r2SCAN+SOC predicts that the (11-20) face of Nb$_{2}$CN (P3m1, no. 156) (7.7 Å thick film) has a mean density of states in a window of roughly ±0.2 eV centred on E$_{F}$ of 0.448 states/eV per atom.